Simulation summary

LaAgZn<sub>2</sub> in F-43m
functional: DFT (r2SCAN)
plasma frequency: 3.81 eV
root-mean-square Fermi velocity: 5.43 ×10⁵ m/s
ρ<sub>0</sub> × λ: 19.5 ×10⁻¹⁶ Ω m²

LaAgAuAl<sub>2</sub> in I-4m2
functional: DFT (r2SCAN)
real relative permittivity (n² − k²) at 633 nm: -3.2
imaginary part of the relative permittivity at 633 nm: 12

MnFe<sub>14</sub>Al in Cmmm, under uniaxial strain of +1.5% in the [001] direction, other dimensions fixed
functional: DFT (r2SCAN)
near-Fermi-level density of states (DOS, window half-width ≈ 0.4 eV): 0.749 states/eV per atom
spin polarisation near the Fermi level: -22.56 %
maximum local spin moment: 2.628 μ_B

YAlO3 in Cmcm
functional: DFT (r2SCAN)
mean polar LO phonon energy: 62 meV

As<sub>2</sub>Se<sub>3</sub> in C2/m, O at the Se position (OSe), crystallographic site 4i, (x, y, z) = (0.27, 0, 0.33)
functional: r²SCAN+rVV10 with HSE06 band edges
(-2/0) thermodynamic transition level above the valence band edge: 0.70 eV
(-2/0) thermodynamic transition level below the conduction band edge: 0.36 eV

Mg2Ag4In3 in R-3m
functional: DFT (r2SCAN)
density of states at the Fermi level: 0.22 per eV per atom

MgCdTe<sub>2</sub> in R3m, F at the Te position (FTe), Wyckoff 3a (0, 0, 0.37), at the chemical potential limit that most favors the defect
functional: r²SCAN+rVV10 with HSE06 band edges
charge-state +1 formation energy (E<sub>F</sub> at the VB maximum): 0.74 eV
charge-state -1 formation energy (E<sub>F</sub> at the VB maximum): 3.74 eV

LaPd<sub>2</sub>Ga<sub>5</sub> in Immm
functional: DFT (r2SCAN)
mean net atomic charge of La from Bader analysis: 1.56 e
mean net atomic charge of Pd from Bader analysis: -1.01 e
mean net atomic charge of Ga from Bader analysis: 0.09 e

Hf<sub>2</sub>(CN<sub>2</sub>)N<sub>2</sub> in P-3m1, Hf vacancy (VHf)
functional: r²SCAN with HSE06 band edges
number of unpaired electrons per defect of charge +4: 0.00
number of unpaired electrons per defect of charge +2: 0.00
number of unpaired electrons per defect of charge -2: 0.00
number of unpaired electrons per defect of charge -3: 1
number of unpaired electrons per defect of charge -4: 0.00

pyrite-type ZnS<sub>2</sub>
functional: DFT (r2SCAN)
remark: without LO-TO splitting
maximum zone-center phonon frequency (no LO-TO splitting): 502 cm-1

amorphous Hf<sub>0.82</sub>Lu<sub>0.18</sub>O<sub>1.91</sub>
functional: r²SCAN+rVV10
remark: a learned potential made the glass; this method failed its lab check; its conductivities tend to be low
κ<sub>AF</sub> at 300 K: 0.848 W/m·K
thermal diffusivity D at T = 300 K: 0.332 mm²/s

SrLa<sub>2</sub>Ta<sub>2</sub>N<sub>6</sub> in I4/mmm, p-type transport
functional: HSE06+SOC
highest power factor normalised by the relaxation time at 300 K: 6.1 ×10¹⁰ W/(m K² s)
highest power factor normalised by the relaxation time at 600 K: 17 ×10¹⁰ W/(m K² s)
highest power factor normalised by the relaxation time at 900 K: 29 ×10¹⁰ W/(m K² s)

Al<sub>6</sub>Ge<sub>5</sub> in R-3c
functional: DFT (r2SCAN)
mass density: 3.95 g/cc
formation energy ΔE<sub>cp</sub> relative to the most competing phases: 47 meV per atom
cohesive energy of the solid: 3.68 eV per atom

PbGeAs2 in I-42d
functional: DFT (r2SCAN)
lowest zone-center optical phonon frequency (negative if imaginary): 38.10 cm-1

Hf<sub>2</sub>TaSn in P4/mmm
functional: DFT (r2SCAN)
lightness in the CIE L*a*b* color space: 74
CIE a*: 4
CIELAB b*: -1
C*<sub>ab</sub>: 4

largely disordered Hf<sub>3</sub>Pt on a-HfO<sub>2</sub>, interfacial oxygen 4.5 nm⁻²
functional: DFT (r2SCAN)
remark: a learned potential made the glass; this method failed its lab check
metal gate effective work function: 3.585 eV